Simulation summary

Crystal & Space group & Theory & Remark & Lowest photon energy with direct absorption coefficient α$_{dir}$ ≥ 1 μm⁻¹ [eV] & Calculated absorption threshold measured from the band-gap energy [eV] & Lowest photon energy with direct absorption coefficient α$_{dir}$ ≥ 10 μm⁻¹ [eV] & α at 589 nm (direct transitions only) [per μm] & Ideal solar cell efficiency for a 0.5 μm thick absorber with direct absorption only [%] \\
\hline
F$_7$Rb$_3$Zr & Cm, No. 8 & r²SCAN shifted to the HSE06 gap & - & 8.53 & 0.40 & 8.99 & 0.00 & 0.0 \\
BBiO$_4$Sr & P2$_1$/c, No. 14 & r²SCAN shifted to the HSE06 gap & - & 4.80 & 0.15 & 5.05 & 0.00 & 0.0 \\
Rb2BaFeO4 & I-4 & r²SCAN+U shifted to the HSE06 gap & - & 3.00 & 0.10 & 3.06 & 0.00 & 4.4 \\
monoclinic Ho$_{2}$Si$_{4}$CN$_{6}$ & No. 14 & r²SCAN shifted to the HSE06 gap & 4f levels left out & 4.73 & 0.30 & 5.08 & 0.00 & 0.0 \\
C$_{16}$H$_{13}$N$_3$O$_4$S$_2$ & P-1, No. 2 & r²SCAN+rVV10 shifted to the HSE06 gap & - & 3.70 & 0.02 & 3.96 & 0.00 & 0.5 \\
Bi$_2$Fr$_3$LaO$_6$ & P-3m1, No. 164 & r²SCAN+rVV10 shifted to the HSE06 gap & - & 4.03 & 0.12 & 4.06 & 0.00 & 0.0 \\
C$_{10}$H$_7$Br$_3$N$_2$O & P-1, No. 2 & r²SCAN+rVV10 shifted to the HSE06 gap & - & 3.04 & 0.03 & 3.08 & 0.00 & 4.1 \\
manganese(II) fluorosulfate & P-3, No. 147 & r²SCAN+U+rVV10 shifted to the HSE06 gap & - & 6.90 & 0.51 & 8.47 & 0.00 & 0.0 \\
Br$_4$NaSb & C2/c, No. 15 & r²SCAN+rVV10 shifted to the HSE06 gap & - & 3.43 & 0.01 & 3.72 & 0.00 & 1.5 \\
(H5O2)(BF4) & P21/c & r²SCAN+rVV10 shifted to the HSE06 gap & - & 9.39 & 0.20 & 10.78 & 0.00 & 0.0 \\
AgTaO3 & P4/mbm & r²SCAN shifted to the HSE06 gap & - & 3.20 & 0.02 & 3.66 & 0.00 & 2.7 \\
yttrium heptatantalate & P-6c2, No. 188 & r²SCAN shifted to the HSE06 gap & - & 4.94 & 0.11 & 5.29 & 0.00 & 0.0 \\